Re/In2AsP(110) by DFT-r2SCAN → interface energy E_int 1.20 J/m2
Sn4Ni3 in C2/m by r²SCAN with the coupling to phonons → electronic heat capacity coefficient γel (r2SCAN functional) 7.85 mJ/(mol K²)
K5H4Br in Immm by HLE17 → calculated VBM–CBM gap 5.04 eV
Zr3Hf2Mg in P4/mmm by DFT-r2SCAN → ρλ along the worst axis 24.6 ×10⁻¹⁶ Ω m²
Mg5SrSi3 in Cmcm by DFT-r2SCAN → Mg–Si nearest-neighbor distance 2.65 angstrom, Sr–Si nearest-neighbor distance 3.34 angstrom
low-temperature argyrodite Cu8GeS6 by DFT-r2SCAN (remark: without LO-TO splitting) → highest phonon wavenumber at q = 0 (without LO–TO splitting) 460 cm-1
HfBa2S4 in I4/mmm, mobile holes (h⁺) by r²SCAN + SOC (remark: The undoped crystal's own electrons and holes change the coefficient by 10 μV/K or more up to 10¹⁸ per cm³ at 900 K, and the second set's often at heavier doping and lower temperature too. Those values hang on the gap, and on giving electrons and holes the same relaxation time. r2SCAN usually makes a gap too narrow. HSE06 gives these bands a gap of 1.62 eV) → Seebeck coefficient at 300 K and a carrier concentration of 1e+18 cm⁻³ 607 μV K⁻¹, Seebeck coefficient at 300 K and a carrier concentration of 1e+19 cm⁻³ 410 μV K⁻¹, Seebeck coefficient at 300 K and a carrier concentration of 1e+20 cm⁻³ 225 μV K⁻¹, Seebeck coefficient at 300 K and a carrier concentration of 1e+21 cm⁻³ 103 μV K⁻¹
PtPd2Ni2Fe2 in C2/m by DFT-r2SCAN → ρλ along the worst axis 14.0 ×10⁻¹⁶ Ω m², current spin polarization 69 %
Al3Rh2Mn in P4/mmm, (001) in-plane biaxial strain of +0.75% by HISS → calculated VBM–CBM gap 0.00 eV
AlPtCoTi in I-4m2 by PBEsol+DMFT → max. long-lived d moment (PM state) 0.271 Bohr magnetons, maximum instantaneous local moment of a d shell 1.578 Bohr magnetons, mass enhancement m*/m 1.354
Cr3S4 in I41/amd by DFT-r2SCAN → r2SCAN saturation magnetization μ_0M_s 0.92 T
C12H8CuN5S2 in P-1 by r²SCAN+rVV10 → average electron effective mass 5.70 m0